Computed values

We ran HSE06 hybrid DFT on TlAgHg2Cl8 (P-1) and found that its theoretical minimum direct band gap is 1.97 eV, its theoretical band gap including spin-orbit coupling is 1.87 eV and its theoretical smallest direct gap including spin–orbit coupling (SOC) is 1.98 eV. When aluminium monotelluride (AlTe) (P6_3/mmc) is calculated with HSE06 + spin-orbit coupling, the Seebeck tensor component Saa at 900 K without doping is -526 uV/K. When BaNi2Si (Pmmn) is calculated with r2SCAN meta-GGA, the 11 component of the elastic stiffness tensor in Voigt notation is 171 GPa, the 12 component of the elastic stiffness tensor in Voigt notation is 40.0 GPa, the 13 component of the elastic stiffness tensor in Voigt notation is 36.2 GPa, the 22 component of the elastic stiffness tensor in Voigt notation is 126 GPa, the 23 component of the elastic stiffness tensor in Voigt notation is 51.2 GPa and the 33 component of the elastic stiffness tensor in Voigt notation is 90.5 GPa. We ran r²SCAN+rVV10 on Ca3PbPo4 (Pmmm) and found that its effective mass of electrons along the crystallographic b axis is 0.048 m_0, its me*[100] is 1.6 m_0 and its electron effective mass along [001] is 5.8 m_0. When RbZn2P3O10 (C2/c) is calculated with r2SCAN meta-GGA, the principal component of the electric field gradient at the rubidium site is 2.85 ×10²¹ V/m², the ηQ(Rb) is 0.74, the abs(CQ) for Rb is 9.21 MHz, the highest Rb NQR frequency is 5.00 MHz, the principal component of the electric field gradient at the zinc site is 3.47 ×10²¹ V/m² and the ηQ(Zn) is 0.43. When the (101) surface of Sr2CaBN3 (P4/mmm) (ending in half a plane of Ca over Sr, from the bulk band edges) is calculated with r2SCAN meta-GGA, the E_vac − E_VBM is 2.29 eV. When YPd2CuAl4 (R-3m) is calculated with r2SCAN meta-GGA, the wavelength at the reflectance minimum is 400 nm and the dip reflectance is 40 %. We ran HSE06 hybrid DFT on Ho2Cu2O2SeS (P4mm) (remark: 4f levels left out) and found that its theoretical minimum direct band gap is 2.49 eV. When Mn(H2SO4)2(HSO4)2 (P2_1/c) is calculated with r²SCAN+U+rVV10, the nearest-neighbour H–O distance is 1.00 Å, the nearest-neighbour S–O distance is 1.44 Å and the nearest-neighbour Mn–O distance is 2.12 Å. When ZrCuSiAs-type LaZnAsO (P4/nmm) is calculated with HSE06 hybrid DFT, the optical dielectric constant is 8.36, the index of refraction (n) is 2.89, the birefringence Δn is 0.401, the reflectance in the transparent region below the gap is 0.236 and the clamped-ion polarisability is 12.9 Å³ per formula unit. When Tl2PbSiO4 (Pmn21) is calculated with r²SCAN+rVV10, the hole density-of-states effective mass is 1.4 m_0, the effective density of states for holes at T = 300 K is 4.1e+19 per cm³ and the ΔE(VB1–VB2) is 0.69 eV. We ran r2SCAN meta-GGA on the (123) surface of PbIn16Ge7Te32 (I-4) (remark: perhaps lowered by a distortion) and found that its specific surface energy is 0.21 J m-2.